DFT results

## Zn4Se3S (P-43m, no. 215)
vdW-DF3-opt2 results
volume of the conventional unit cell: 175.7 Å³
number of atoms in the cell: 8

## MgRuVO6 (P-42_1m, no. 113)
DFT-r2SCAN results
volume of the conventional unit cell: 185.9 Å³
number of formula units Z: 2
volume per atom: 10.33 Å³

## Zr2N2S (P63/mmc)
DFT-r2SCAN results
volume of the conventional unit cell: 145.9 Å³
number of atoms in the cell: 10
volume per atom: 14.59 Å³

## Ag3Pt (Pm-3m, no. 221)
LAK results
volume of the conventional unit cell (4 atoms): 73.05 Å³

## K3AgCrSeO8 (P3m1, no. 156)
PET-OMat-S (machine-learned potential) results
volume of the conventional unit cell: 238.5 Å³
number of formula units Z: 1
volume per atom: 17.04 Å³

## YScMg6 (P4/mmm, no. 123)
DFT-r2SCAN results
volume of the conventional unit cell (Z = 1): 188.4 Å³

## strontium hydride fluoride (P4/nmm, no. 129)
DFT-r2SCAN results
volume of the conventional unit cell: 98.86 Å³
number of atoms in the cell: 6

## Be4Ni3Al5O16 (P-1, no. 2)
DFT-HSE06 results
volume of the conventional unit cell (Z = 1): 230.2 Å³
volume per atom: 8.220 Å³

## Y4Hf3ZrPb4 (C2/m, no. 12)
PET-OMat-S (machine-learned potential) results
volume of the conventional unit cell: 639.4 Å³
number of atoms in the cell: 24

## AuIn2AgSn (Amm2, no. 38)
PET-OMAD-S (machine-learned potential) results
volume of the conventional unit cell: 431.5 Å³
number of formula units Z: 4
volume per atom: 21.57 Å³

## Pt6BiSb (I4mm)
PET-OMAD-S (machine-learned potential) results
volume of the conventional unit cell: 272.0 Å³
number of formula units Z: 2

## Zr5In2C3 (R-3m)
DFT-r2SCAN results
volume of the conventional unit cell (hexagonal axes, Z = 3): 520.8 Å³
volume per atom: 17.36 Å³